Simulation summary

formula  symmetry  case  functional  remark  result
Ba3As2P4O16  C2/c  interstitial As, in the growth that favours it most  r²SCAN with HSE06 band edges  further charges may be stable  E$_{f}$(q = +3, E$_{F}$ = E$_{VBM}$) -4.35 eV; E$_{f}$(q = +2, E$_{F}$ = E$_{VBM}$) -1.91 eV; E$_{f}$(q = +1, E$_{F}$ = E$_{VBM}$) 0.55 eV; E$_{f}$(q = 0, E$_{F}$ = E$_{VBM}$) 3.31 eV; E$_{f}$(q = -1, E$_{F}$ = E$_{VBM}$) 6.56 eV; E$_{f}$(q = -2, E$_{F}$ = E$_{VBM}$) 10.67 eV
Ba$_{3}$Sb$_{2}$O  Pbam, orthorhombic  H at an interstitial site (H$_{\mathrm{i}}$), at the defect's most favorable μ limit  r²SCAN+rVV10 with HSE06 band edges  -  E$_{f}$(q = -1, E$_{F}$ = E$_{VBM}$) 1.51 eV
Sr3Ga2O6  I4/mmm  F on O's site, site 8g at 0 0.5 0.08, in the growth that favours it most  r²SCAN with HSE06 band edges  -  E$_{f}$(q = +1, E$_{F}$ = E$_{VBM}$) -1.51 eV; E$_{f}$(q = 0, E$_{F}$ = E$_{VBM}$) 1.31 eV
distorted perovskite CaHfS$_{3}$  -  Hf self-interstitial (Hf$_{\mathrm{i}}$), at the defect's most favorable μ limit  r²SCAN with HSE06 band edges  further charges may be stable  E$_{f}$(q = +4, E$_{F}$ = E$_{VBM}$) -4.25 eV; E$_{f}$(q = +3, E$_{F}$ = E$_{VBM}$) -2.67 eV; E$_{f}$(q = +2, E$_{F}$ = E$_{VBM}$) -0.81 eV; E$_{f}$(q = +1, E$_{F}$ = E$_{VBM}$) 1.32 eV; E$_{f}$(q = 0, E$_{F}$ = E$_{VBM}$) 3.64 eV
Mg$_{3}$Al$_{14}$O$_{24}$  Cm, monoclinic  Pr on the Mg site (Pr$_{\mathrm{Mg}}$), lattice site 2a (0 0 0), growth environment most favourable for its incorporation  r²SCAN with HSE06 band edges  further charges may be stable  E$_{f}$(q = +1, E$_{F}$ = E$_{VBM}$) -1.99 eV; E$_{f}$(q = -1, E$_{F}$ = E$_{VBM}$) 11.16 eV
KDyS$_{2}$  R-3m, rhombohedral  K-on-Dy antisite (K$_{\mathrm{Dy}}$), at the defect's most favorable μ limit  r²SCAN+rVV10 with HSE06 band edges  further charges may be stable  E$_{f}$(q = -1, E$_{F}$ = E$_{VBM}$) 3.06 eV; E$_{f}$(q = -2, E$_{F}$ = E$_{VBM}$) 4.01 eV
orthorhombic perovskite BaTiO$_{3}$  -  Al on the Ti site (Al$_{\mathrm{Ti}}$), at the defect's most favorable μ limit  r²SCAN with HSE06 band edges  further charges may be stable; By its imaginary polar vibration the perfect crystal would distort at 0 K, and these numbers are for the undistorted form  E$_{f}$(q = +1, E$_{F}$ = E$_{VBM}$) 0.75 eV; E$_{f}$(q = -1, E$_{F}$ = E$_{VBM}$) 2.22 eV
ScSbTe3  Pnma  Eu dopant on a Sb site, at the chemical potential limit most favorable to the defect  r²SCAN+rVV10 with HSE06 band edges  further charges may be stable  E$_{f}$(q = 0, E$_{F}$ = E$_{VBM}$) 0.65 eV; E$_{f}$(q = -1, E$_{F}$ = E$_{VBM}$) 0.84 eV
Li$_{2}$B$_{6}$O$_{9}$F$_{2}$  Cc, monoclinic  Mg on the Li site (Mg$_{\mathrm{Li}}$), lattice site 4a (0.08 0.25 0.17), growth environment most favourable for its incorporation  r²SCAN with HSE06 band edges  -  E$_{f}$(q = +1, E$_{F}$ = E$_{VBM}$) -3.53 eV; E$_{f}$(q = 0, E$_{F}$ = E$_{VBM}$) 2.80 eV; E$_{f}$(q = -1, E$_{F}$ = E$_{VBM}$) 7.92 eV; E$_{f}$(q = -2, E$_{F}$ = E$_{VBM}$) 15.32 eV; E$_{f}$(q = -3, E$_{F}$ = E$_{VBM}$) 22.48 eV
YBiO$_{3}$  R3c, rhombohedral  vacancy on the Y sublattice (V$_{\mathrm{Y}}$), at the defect's most favorable μ limit  r²SCAN with HSE06 band edges  -  E$_{f}$(q = -3, E$_{F}$ = E$_{VBM}$) 7.61 eV
scheelite-type LuVO4  I41/a  interstitial O, in the growth that favours it most  r²SCAN with HSE06 band edges  -  E$_{f}$(q = +2, E$_{F}$ = E$_{VBM}$) 1.34 eV; E$_{f}$(q = +1, E$_{F}$ = E$_{VBM}$) 1.95 eV; E$_{f}$(q = 0, E$_{F}$ = E$_{VBM}$) 3.11 eV; E$_{f}$(q = -1, E$_{F}$ = E$_{VBM}$) 6.06 eV; E$_{f}$(q = -2, E$_{F}$ = E$_{VBM}$) 8.65 eV
YCuTeS  P2$_{1}$/c, monoclinic  Te-on-S antisite (Te$_{\mathrm{S}}$), at the defect's most favorable μ limit  r²SCAN with HSE06 band edges  -  E$_{f}$(q = 0, E$_{F}$ = E$_{VBM}$) 0.57 eV
1T-PtS2  P-3m1  As on S's site, in the growth that favours it most  r²SCAN+rVV10 with HSE06 band edges  -  E$_{f}$(q = 0, E$_{F}$ = E$_{VBM}$) 1.19 eV; E$_{f}$(q = -1, E$_{F}$ = E$_{VBM}$) 1.43 eV
SrGa2Ge2O8  P21/c  interstitial H, in the growth that favours it most  r²SCAN with HSE06 band edges  -  E$_{f}$(q = +1, E$_{F}$ = E$_{VBM}$) -2.40 eV; E$_{f}$(q = -1, E$_{F}$ = E$_{VBM}$) 6.15 eV
double perovskite Sr$_{2}$YTaO$_{6}$  -  Zr on the Y site (Zr$_{\mathrm{Y}}$), at the defect's most favorable μ limit  r²SCAN with HSE06 band edges  -  E$_{f}$(q = +1, E$_{F}$ = E$_{VBM}$) -4.30 eV; E$_{f}$(q = -1, E$_{F}$ = E$_{VBM}$) 6.15 eV; E$_{f}$(q = -2, E$_{F}$ = E$_{VBM}$) 12.27 eV
CdInSbTe  R3m, rhombohedral  Y on the Cd site (Y$_{\mathrm{Cd}}$), at the defect's most favorable μ limit  r²SCAN+rVV10 with HSE06 band edges  -  E$_{f}$(q = +1, E$_{F}$ = E$_{VBM}$) 0.78 eV; E$_{f}$(q = 0, E$_{F}$ = E$_{VBM}$) 1.58 eV
MgTa$_{2}$O$_{6}$  P4$_{2}$/mnm, tetragonal  Mg self-interstitial (Mg$_{\mathrm{i}}$), at the defect's most favorable μ limit  r²SCAN with HSE06 band edges  further charges may be stable  E$_{f}$(q = +2, E$_{F}$ = E$_{VBM}$) -5.73 eV; E$_{f}$(q = +1, E$_{F}$ = E$_{VBM}$) -1.85 eV
Ba$_{2}$YTaO$_{6}$  Fm-3m, cubic  Ti on the Ta site (Ti$_{\mathrm{Ta}}$), at the defect's most favorable μ limit  r²SCAN with HSE06 band edges  The perfect crystal gains by a distortion that a defect or a carrier set off in another calculation, so it is probably unstable at 0 K, and these numbers are for the undistorted form  E$_{f}$(q = +2, E$_{F}$ = E$_{VBM}$) 0.42 eV; E$_{f}$(q = +1, E$_{F}$ = E$_{VBM}$) 0.23 eV; E$_{f}$(q = 0, E$_{F}$ = E$_{VBM}$) 1.05 eV; E$_{f}$(q = -1, E$_{F}$ = E$_{VBM}$) 1.98 eV; E$_{f}$(q = -2, E$_{F}$ = E$_{VBM}$) 6.84 eV
GeS$_{2}$  P4$_{2}$/nmc, tetragonal  H at an interstitial site (H$_{\mathrm{i}}$), at the defect's most favorable μ limit  r²SCAN+rVV10 with HSE06 band edges  -  E$_{f}$(q = +1, E$_{F}$ = E$_{VBM}$) -0.03 eV; E$_{f}$(q = -1, E$_{F}$ = E$_{VBM}$) 3.48 eV
Sr$_{3}$GeO$_{5}$  P4/ncc, tetragonal  vacancy on the O sublattice (V$_{\mathrm{O}}$), growth environment most conducive to this defect, lattice site 4c (0.25, 0.25, 0.21)  r²SCAN with HSE06 band edges  further charges may be stable  E$_{f}$(q = +2, E$_{F}$ = E$_{VBM}$) -4.28 eV; E$_{f}$(q = +1, E$_{F}$ = E$_{VBM}$) -1.37 eV; E$_{f}$(q = 0, E$_{F}$ = E$_{VBM}$) 2.72 eV
AgCuCdSnSe4  I-4  Cd on Ag's site, in the growth that favours it most  r²SCAN+rVV10 with HSE06 band edges  -  E$_{f}$(q = +1, E$_{F}$ = E$_{VBM}$) -0.18 eV; E$_{f}$(q = 0, E$_{F}$ = E$_{VBM}$) 0.43 eV
La$_{3}$CuGeSe$_{7}$  P6$_{3}$, hexagonal  Al on the Ge site (Al$_{\mathrm{Ge}}$), at the defect's most favorable μ limit  r²SCAN+rVV10 with HSE06 band edges  -  E$_{f}$(q = +1, E$_{F}$ = E$_{VBM}$) 0.91 eV; E$_{f}$(q = 0, E$_{F}$ = E$_{VBM}$) 0.49 eV; E$_{f}$(q = -1, E$_{F}$ = E$_{VBM}$) 0.55 eV
ordered Mg$_{0.5}$Hg$_{0.5}$Se  P3m1, trigonal  H at an interstitial site (H$_{\mathrm{i}}$), at the defect's most favorable μ limit  r²SCAN+rVV10 with HSE06 band edges  -  E$_{f}$(q = +1, E$_{F}$ = E$_{VBM}$) 0.57 eV; E$_{f}$(q = 0, E$_{F}$ = E$_{VBM}$) 1.71 eV; E$_{f}$(q = -1, E$_{F}$ = E$_{VBM}$) 3.06 eV
SrZn$_{2}$(AsO$_{4}$)$_{2}$  P2$_{1}$/c, monoclinic  Tm on the Sr site (Tm$_{\mathrm{Sr}}$), at the defect's most favorable μ limit  r²SCAN with HSE06 band edges  -  E$_{f}$(q = +1, E$_{F}$ = E$_{VBM}$) -1.37 eV; E$_{f}$(q = -1, E$_{F}$ = E$_{VBM}$) 6.57 eV